DFT results

With DD-RSH-CAM, we obtain for BaSrCa2Bi2O [I4mm] a calculated minimum direct band gap of 1.061 eV. With r2SCAN meta-GGA, we obtain for Hf4AlAsN2 [P-6m2] an As NQCC (absolute value) of 16.6 MHz, a highest zero-field quadrupole resonance frequency of the As nuclei of 8.31 MHz, an EFG Vzz (N) of -0.33 ×10²¹ V/m², an EFG asymmetry parameter η at the N site of 0.00, a N NQCC (absolute value) of 0.166 MHz and a highest zero-field quadrupole resonance frequency of the N nuclei of 0.124 MHz. With r2SCAN meta-GGA, we obtain for orthorhombic BaHf2CuP4 [Cmcm, no. 63] a reflectance at 450 nm of 45 %, a reflectance at 550 nm of 45 %, a reflectance at 633 nm of 44 % and a reflectance at 650 nm of 44 %. Calculations on tetragonal PdGa5 [I4/mcm, no. 140] with r2SCAN meta-GGA yield an absorption cross section per unit volume of a small sphere in water from 400 to 700 nm of 7.2 μm²/μm³ and an absorption cross section per unit volume of a small sphere in water from 700 to 1350 nm of 2.3 μm²/μm³. Calculations on Ca4AgIn [P21/m] with r2SCAN meta-GGA yield an imaginary part of the interband dielectric function at 0.5 eV of 84, an imaginary part of the interband dielectric function at 0.75 eV of 44, an imaginary part of the interband dielectric function at 1 eV of 29, an imaginary part of the interband dielectric function at 1.25 eV of 21, an imaginary part of the interband dielectric function at 1.5 eV of 18 and an imaginary part of the interband dielectric function at 2 eV of 9.9. With r2SCAN meta-GGA, we obtain for electrons trapped by the film itself in amorphous Nb2O5 (averaged over sites) (remark: the same calculation in HSE06 failed its lab check; a learned potential made the glass) a transition level ε(0/−) measured from the VBM of 3.15 eV, a transition level ε(−/2−) measured from the VBM of 3.24 eV and a transition level ε(0/2−) measured from the VBM of 3.20 eV. Calculations on Zn2ZrS4 [Cm] with r2SCAN+rVV10 yield a heat of formation of -1.31 eV atom⁻¹. With r2SCAN meta-GGA, we obtain for tetragonal SmMn4Al8 [I4/mmm, no. 139] an elastic modulus c11 of 234 GPa, an elastic modulus c12 of 28.1 GPa, an elastic modulus c13 of 33.2 GPa, an elastic modulus c33 of 194 GPa, an elastic modulus c44 of 74.4 GPa and an elastic modulus c66 of 67.4 GPa.